Computed values

At the r²SCAN level, SrPd3P (P4/nmm) shows a mean net atomic charge of Sr from Bader analysis of 1.43 e, a mean net atomic charge of Pd from Bader analysis of -0.35 e and a mean net atomic charge of P from Bader analysis of -0.37 e.
At the r²SCAN level, Ti7Co3 (P63mc) shows a mean net atomic charge of Ti from Bader analysis of 0.94 e and a mean net atomic charge of Co from Bader analysis of -2.20 e.
According to r²SCAN, Nb2GaC (R3m, rhombohedral) has a mean net atomic charge of Nb from Bader analysis of 1.23 e, a mean net atomic charge of Ga from Bader analysis of -0.64 e and a mean net atomic charge of C from Bader analysis of -1.82 e.
According to r²SCAN, Ca2YPt3 (Cmmm, orthorhombic) has a mean net atomic charge of Ca from Bader analysis of 1.37 e, a mean net atomic charge of Y from Bader analysis of 1.76 e and a mean net atomic charge of Pt from Bader analysis of -1.50 e.
At the r2SCAN+rVV10 level, C12H7CeN2O7 (Cc, monoclinic) shows a mean net atomic charge of Ce from Bader analysis of 2.30 e, a mean net atomic charge of C from Bader analysis of 0.57 e, a mean net atomic charge of O from Bader analysis of -1.27 e, a mean net atomic charge of N from Bader analysis of -1.33 e and a mean net atomic charge of H from Bader analysis of 0.33 e.
At the r²SCAN level, ZrNi15In4 (P4/mmm, tetragonal) shows a mean net atomic charge of Zr from Bader analysis of 1.57 e, a mean net atomic charge of Ni from Bader analysis of -0.25 e and a mean net atomic charge of In from Bader analysis of 0.54 e.
According to r²SCAN, La3Au2Al4 (C2/m, monoclinic) has a mean net atomic charge of La from Bader analysis of 1.36 e, a mean net atomic charge of Au from Bader analysis of -2.76 e and a mean net atomic charge of Al from Bader analysis of 0.36 e.
At the r²SCAN level, Sr6PaO8 (Fm-3m, cubic) shows a mean net atomic charge of Sr from Bader analysis of 1.55 e, a mean net atomic charge of Pa from Bader analysis of 2.52 e and a mean net atomic charge of O from Bader analysis of -1.48 e.
According to r²SCAN, SrCaSnN (Cmcm, orthorhombic) has a mean net atomic charge of Sr from Bader analysis of 1.35 e, a mean net atomic charge of Ca from Bader analysis of 1.39 e, a mean net atomic charge of Sn from Bader analysis of -0.74 e and a mean net atomic charge of N from Bader analysis of -2.00 e.
At the r2SCAN+rVV10 level, Y2Sc4Se9 (P-3c1, trigonal) shows a mean net atomic charge of Y from Bader analysis of 1.97 e, a mean net atomic charge of Sc from Bader analysis of 1.82 e and a mean net atomic charge of Se from Bader analysis of -1.25 e.
According to r²SCAN, Y5Sn3S (P6_3/mcm, hexagonal) has a mean net atomic charge of Y from Bader analysis of 1.58 e, a mean net atomic charge of Sn from Bader analysis of -2.11 e and a mean net atomic charge of S from Bader analysis of -1.56 e.
According to r²SCAN, Nb6WMn (I4/mmm, tetragonal) has a mean net atomic charge of Nb from Bader analysis of 0.21 e, a mean net atomic charge of W from Bader analysis of -1.00 e and a mean net atomic charge of Mn from Bader analysis of -0.24 e.
According to r²SCAN, AgScP2O7 (P2_1/c, monoclinic) has a mean net atomic charge of Ag from Bader analysis of 0.76 e, a mean net atomic charge of Sc from Bader analysis of 2.22 e, a mean net atomic charge of P from Bader analysis of 3.89 e and a mean net atomic charge of O from Bader analysis of -1.54 e.
According to r2SCAN+rVV10, MgAs2I8 (P-1, triclinic) has a mean net atomic charge of Mg from Bader analysis of 1.68 e, a mean net atomic charge of As from Bader analysis of 0.61 e and a mean net atomic charge of I from Bader analysis of -0.36 e.
At the r²SCAN level, Hf2BSb (P6_3/mmc, hexagonal) shows a mean net atomic charge of Hf from Bader analysis of 1.62 e, a mean net atomic charge of B from Bader analysis of -2.16 e and a mean net atomic charge of Sb from Bader analysis of -1.07 e.
According to r²SCAN, Ag12GaAl6 (R-3, rhombohedral) has a mean net atomic charge of Ag from Bader analysis of -0.44 e, a mean net atomic charge of Ga from Bader analysis of 0.24 e and a mean net atomic charge of Al from Bader analysis of 0.84 e.
At the r²SCAN level, La(BH4)3 (Fm-3c, cubic) shows a mean net atomic charge of La from Bader analysis of 2.10 e, a mean net atomic charge of B from Bader analysis of 1.80 e and a mean net atomic charge of H from Bader analysis of -0.63 e.
According to r²SCAN, Hf2Ti4Ga3C3 (C2/c) has a mean net atomic charge of Hf from Bader analysis of 1.70 e, a mean net atomic charge of Ti from Bader analysis of 1.50 e, a mean net atomic charge of Ga from Bader analysis of -1.01 e and a mean net atomic charge of C from Bader analysis of -2.13 e.
According to r²SCAN, V2Rh9Al (P4/mmm, tetragonal) has a mean net atomic charge of V from Bader analysis of 1.30 e, a mean net atomic charge of Rh from Bader analysis of -0.50 e and a mean net atomic charge of Al from Bader analysis of 1.94 e.
According to r2SCAN+rVV10, NaSrAcCl6 (P4_2nm, tetragonal) has a mean net atomic charge of Na from Bader analysis of 0.89 e, a mean net atomic charge of Sr from Bader analysis of 1.64 e, a mean net atomic charge of Ac from Bader analysis of 2.28 e and a mean net atomic charge of Cl from Bader analysis of -0.80 e.
At the r²SCAN level, Li2Sc(HPO4)(PO4) (P21) shows a mean net atomic charge of Li from Bader analysis of 0.91 e, a mean net atomic charge of Sc from Bader analysis of 2.21 e, a mean net atomic charge of H from Bader analysis of 0.69 e, a mean net atomic charge of P from Bader analysis of 3.89 e and a mean net atomic charge of O from Bader analysis of -1.56 e.
At the r2SCAN+rVV10 level, SeBrCl3 (Cc, monoclinic) shows a mean net atomic charge of Se from Bader analysis of 1.18 e, a mean net atomic charge of Br from Bader analysis of -0.12 e and a mean net atomic charge of Cl from Bader analysis of -0.35 e.
According to r²SCAN, Hf2CrPt9 (P4/mmm, tetragonal) has a mean net atomic charge of Hf from Bader analysis of 2.00 e, a mean net atomic charge of Cr from Bader analysis of 1.14 e and a mean net atomic charge of Pt from Bader analysis of -0.57 e.
According to r²SCAN, La3MnN5 (I4/mcm) has a mean net atomic charge of La from Bader analysis of 1.90 e, a mean net atomic charge of Mn from Bader analysis of 1.54 e and a mean net atomic charge of N from Bader analysis of -1.45 e.
At the r²SCAN level, Y6C2S (C2/m, monoclinic) shows a mean net atomic charge of Y from Bader analysis of 1.20 e, a mean net atomic charge of C from Bader analysis of -2.45 e and a mean net atomic charge of S from Bader analysis of -1.79 e.
According to r2SCAN+rVV10, SrSb (P6_3/mmc, hexagonal) has a mean net atomic charge of Sr from Bader analysis of 1.40 e and a mean net atomic charge of Sb from Bader analysis of -1.40 e.
At the r2SCAN+rVV10 level, LiNpCl6 (C2/m) shows a mean net atomic charge of Li from Bader analysis of 0.92 e, a mean net atomic charge of Np from Bader analysis of 2.38 e and a mean net atomic charge of Cl from Bader analysis of -0.55 e.
According to r²SCAN, Fe3IrPd12 (P4/mmm, tetragonal) has a mean net atomic charge of Fe from Bader analysis of 0.84 e, a mean net atomic charge of Ir from Bader analysis of -0.08 e and a mean net atomic charge of Pd from Bader analysis of -0.20 e.
At the r²SCAN level, Ca2Pd6Sn (P-3m1, trigonal) shows a mean net atomic charge of Ca from Bader analysis of 1.41 e, a mean net atomic charge of Pd from Bader analysis of -0.56 e and a mean net atomic charge of Sn from Bader analysis of 0.55 e.
At the r2SCAN+rVV10 level, GaAtBr (P1, triclinic) shows a mean net atomic charge of Ga from Bader analysis of 0.80 e, a mean net atomic charge of At from Bader analysis of -0.27 e and a mean net atomic charge of Br from Bader analysis of -0.53 e.
According to r2SCAN+U, MnTiO4 (P2/c, monoclinic) has a mean net atomic charge of Mn from Bader analysis of 2.06 e, a mean net atomic charge of Ti from Bader analysis of 2.41 e and a mean net atomic charge of O from Bader analysis of -1.12 e.
According to r²SCAN, LaNiPtAl (R3m, rhombohedral) has a mean net atomic charge of La from Bader analysis of 1.54 e, a mean net atomic charge of Ni from Bader analysis of -0.96 e, a mean net atomic charge of Pt from Bader analysis of -2.25 e and a mean net atomic charge of Al from Bader analysis of 1.67 e.